rhombohedral carbon dioxide (space group R-3c, #167) | r2SCAN | unit cell volume (hexagonal axes): 312.1 Å³ | number of atoms in the cell: 36
orthorhombic ErBiGeO5 (space group Pbca, #61) | r2SCAN | volume of the conventional unit cell: 887.0 Å³ | number of atoms in the cell: 64
trigonal Ti3TaGe2 (space group P-3m1, #164) | r2SCAN+SOC | unit cell volume (6 atoms): 94.86 Å³
orthorhombic NbVCu8 (space group Cmmm, #65) | PET-OMat-S (machine-learned potential) | unit cell volume (Z = 2): 253.5 Å³
orthorhombic Ba7SrPb2Te10 (space group Amm2, #38) | r2SCAN | volume of the conventional unit cell: 1668 Å³ | number of formula units Z: 2 | volume per atom: 41.69 Å³
orthorhombic strontium indium oxide (space group Cmcm, #63) | r2SCAN | unit cell volume: 375.8 Å³ | number of atoms in the cell: 28 | volume per atom: 13.42 Å³
hexagonal SrCuSn (space group P63/mmc, #194) | r2SCAN | unit-cell volume (6 atoms): 163.5 Å³
rhombohedral lanthanum trialuminide (space group R-3m, #166) | r2SCAN | unit-cell volume (hexagonal axes): 801.5 Å³ | number of formula units Z: 9 | volume per atom: 22.26 Å³
Fe6Sn23 (space group Fm-3m) | r2SCAN | unit cell volume (116 atoms): 2673 Å³
orthorhombic LaNi2PtB (space group Imma, #74) | r2SCAN | unit cell volume (Z = 4): 313.4 Å³
orthorhombic Nb3V2Zn (space group Cmmm, #65) | r2SCAN | unit-cell volume (12 atoms): 189.1 Å³
tetragonal Ta4CoSi (space group I422, #97) | PBEsol | cell volume V (Z = 2): 185.6 Å³